With r2SCAN with spin–orbit coupling, we obtain for free carriers (electrons) in BiGaO3 in Pcca a maximum S²σ/τ at 600 K of 6.8 ×10¹⁰ W/(m K² s) and a maximum S²σ/τ at 900 K of 12 ×10¹⁰ W/(m K² s).

Calculations on holes in Ga8As7N in F-43m with r2SCAN with spin–orbit coupling (remark: The undoped crystal's own electrons and holes change the coefficient by 10 μV/K or more up to 10²⁰ per cm³ at 300 K, up to 10²⁰ at 600 K and up to 10²⁰ at 900 K, and the second set's often at heavier doping and lower temperature too. Those values, of which some even have their sign reversed, hang on the overlap, and on giving electrons and holes the same relaxation time. r2SCAN can close a real gap. HSE06 gives these bands no gap) yield a maximum S²σ/τ at 300 K of 10 ×10¹⁰ W/(m K² s), a maximum S²σ/τ at 600 K of 30 ×10¹⁰ W/(m K² s) and a maximum S²σ/τ at 900 K of 48 ×10¹⁰ W/(m K² s).

Calculations on holes in AgIn2AsTe2 in I-4m2 with r2SCAN with spin–orbit coupling (remark: The undoped crystal's own electrons and holes change the coefficient by 10 μV/K or more up to 10¹⁹ per cm³ at 300 K, up to 10¹⁹ at 600 K and up to 10²⁰ at 900 K, and the second set's often at heavier doping and lower temperature too. Those values, of which some even have their sign reversed, hang on the gap, and on giving electrons and holes the same relaxation time. r2SCAN usually makes a gap too narrow. HSE06 gives these bands a gap of 0.34 eV) yield a (S²σ/τ)_max at T = 300 K subject to abs(S) ≥ 100 μV/K of 6.0 ×10¹⁰ W/(m K² s) and a (S²σ/τ)_max at T = 600 K subject to abs(S) ≥ 100 μV/K of 29 ×10¹⁰ W/(m K² s).

With HSE06 with spin–orbit coupling, we obtain for holes in CuMgInTe3 in Cm a maximum S²σ/τ at 300 K of 7.0 ×10¹⁰ W/(m K² s), a maximum S²σ/τ at 600 K of 21 ×10¹⁰ W/(m K² s) and a maximum S²σ/τ at 900 K of 36 ×10¹⁰ W/(m K² s).